With r2SCAN, we obtain for CaZr4N5 (Immm) a K0 of 230 GPa.
Calculations on V₄Mo₃Ir (P4/mmm, #123) with SevenNet-0 (machine-learned potential) yield a K0 of 256 GPa.
With PET-OMAD-S (machine-learned potential), we obtain for Na₂AlH₅ (P4/mmm, #123) a K0 of 23 GPa.
With PBEsol, we obtain for Ba₂Ga₂Al₂Se₅S₃ (P1, #1) a K0 of 32 GPa.
With r2SCAN, we obtain for PbAs₂O₆ (P3̄1m, #162) a K0 of 130 GPa.
Calculations on NiAs-type CrTe (P63/mmc) with r2SCAN yield a K0 of 65 GPa. Measurements on CrTe (P63/mmc) find a bulk modulus of 45.2 GPa.
With SevenNet-l3i5 (machine-learned potential), we obtain for YSc2GaC (P4/mmm) a K0 of 88 GPa.
Calculations on ordered Mg₀.₂₅Zn₀.₇₅Se (P4̄3m, #215) with PET-MAD-S 1.6 (machine-learned potential) yield a K0 of 57 GPa.
With PET-OMat-S (machine-learned potential), we obtain for Ga6NP5 (P3m1) a K0 of 81 GPa.
With r2SCAN, we obtain for CuCo₄S₈ (F4̄3m, #216) a K0 of 86 GPa.
Calculations on Ca₃Pd₂Ag (P4/mmm, #123) with r2SCAN yield a K0 of 53 GPa.
With r2SCAN, we obtain for Sc₂Al₃ (Fdd2, #43) a K0 of 83 GPa.
Calculations on Hf4GaP (I422) with r2SCAN yield a K0 of 143 GPa.
Calculations on Ba₂CuZn (P6₃/mmc, #194) with r²SCAN+rVV10 yield a K0 of 16 GPa.
With HSE12s, we obtain for Mg₂HfS₃O (Cm, #8) a K0 of 41 GPa.
Calculations on AgPtAuO4 (Imma) with r2SCAN yield a K0 of 121 GPa.